Computed values

Q: What does r2SCAN+rVV10 give for Sc6As5Te (C2/m, monoclinic)?
A: The unit cell volume is 505.7 Å³ and the number of formula units Z is 2.

Task: estimate the r2SCAN meta-GGA result for WCr2Ga (P4/mmm, tetragonal).
Answer: conventional cell volume (Z = 1) 54.96 Å³

Task: estimate the r2SCAN meta-GGA result for HfSi (I4/mmm, tetragonal).
Answer: unit cell volume (Z = 4) 157.4 Å³

Q: What does r2SCAN meta-GGA give for K3EuF7 (Cm, monoclinic)?
A: The unit cell volume (Z = 2) is 411.4 Å³ and the volume per atom is 18.70 Å³.

Task: estimate the DFT-LDA result for Bi2Te (P-3m1, trigonal).
Answer: unit cell volume 297.3 Å³, number of formula units Z 3 and volume per atom 33.03 Å³

Task: estimate the MACE-MPA-0 (machine-learned potential) result for NiCuAl2 (I-4m2).
Answer: volume of the conventional unit cell (Z = 2) 101.1 Å³

Q: What does BEEF-vdW give for Ta5NbC4 (P4/m, tetragonal)?
A: The unit-cell volume is 121.9 Å³ and the number of formula units Z is 1.

Task: estimate the DFT (PBEsol) result for Ru2RhNiAl4 (P4mm, tetragonal).
Answer: unit-cell volume (8 atoms) 102.7 Å³

Task: estimate the r2SCAN meta-GGA result for TaZn8 (I4/mmm, tetragonal).
Answer: unit cell volume (Z = 2) 267.9 Å³ and volume per atom 14.89 Å³

Task: estimate the PBE+U result for Rb2VCrF8 (P2/c).
Answer: unit-cell volume 386.2 Å³ and number of atoms in the cell 24

Task: estimate the r2SCAN meta-GGA result for Ba3Pd2Au2 (Immm, orthorhombic).
Answer: unit cell volume (Z = 2) 419.4 Å³ and volume per atom 29.96 Å³

Q: What does r2SCAN meta-GGA give for Pr5Ni19 (R-3m, rhombohedral)?
A: The cell volume (hexagonal axes, Z = 3) is 1038 Å³.